Simulation summary

Crystal; Space group; Theory; Result
Cl1 N1 O6; C2/c, #15; r2SCAN+rVV10 shifted to the HSE06 gap; "refractive index n (λ → ∞) 1.66; optical permittivity ε_opt 2.75; real part of the complex refractive index at 589 nm 1.69; zero-frequency electronic birefringence Δn(0) 0.309; optical anisotropy Δn (589 nm) 0.332; Abbe number (νd) 30"
Br4 K1 Ti1; P-1, #2; r2SCAN+U+rVV10 shifted to the HSE06 gap; "refractive index n (λ → ∞) 1.89; optical permittivity ε_opt 3.57; real part of the complex refractive index at 589 nm 1.96; zero-frequency electronic birefringence Δn(0) 0.159; optical anisotropy Δn (589 nm) 0.205; Abbe number (νd) 15"
C15H15N3OS; P-1, #2; r2SCAN+rVV10 shifted to the HSE06 gap; "refractive index n (λ → ∞) 1.91; optical permittivity ε_opt 3.65; real part of the complex refractive index at 589 nm 2.02; zero-frequency electronic birefringence Δn(0) 0.505; optical anisotropy Δn (589 nm) 0.649; Abbe number (νd) 9.9"
Br1 Cs4 H1 I2; P2/m, #10; r2SCAN+rVV10 shifted to the HSE06 gap; "refractive index n (λ → ∞) 1.67; optical permittivity ε_opt 2.80; real part of the complex refractive index at 589 nm 1.71; zero-frequency electronic birefringence Δn(0) 0.009; optical anisotropy Δn (589 nm) 0.010; Abbe number (νd) 26"
Cu1 N7 P4; Pmn21, #31; r2SCAN shifted to the HSE06 gap; "refractive index n (λ → ∞) 2.01; optical permittivity ε_opt 4.05; real part of the complex refractive index at 589 nm 2.05; zero-frequency electronic birefringence Δn(0) 0.110; optical anisotropy Δn (589 nm) 0.125; Abbe number (νd) 35"
At1 Cl4 K5; R-3m, #166; r2SCAN+rVV10 shifted to the HSE06 gap; "refractive index n (λ → ∞) 1.63; optical permittivity ε_opt 2.67; real part of the complex refractive index at 589 nm 1.66; zero-frequency electronic birefringence Δn(0) 0.005; optical anisotropy Δn (589 nm) 0.004; Abbe number (νd) 32"
O5 Sr1 Te1 Zn1; C2/c, #15; r2SCAN shifted to the HSE06 gap; "refractive index n (λ → ∞) 1.85; optical permittivity ε_opt 3.41; real part of the complex refractive index at 589 nm 1.88; zero-frequency electronic birefringence Δn(0) 0.042; optical anisotropy Δn (589 nm) 0.043; Abbe number (νd) 33"
Ge1 Mn1 Se4 Tl2; I-42m, #121; r2SCAN+rVV10 shifted to the HSE06 gap; "refractive index n (λ → ∞) 2.98; optical permittivity ε_opt 8.86; real part of the complex refractive index at 589 nm 3.51; zero-frequency electronic birefringence Δn(0) 0.174; optical anisotropy Δn (589 nm) 0.238; direct absorption edge (α = 1 μm⁻¹) 1.69 eV"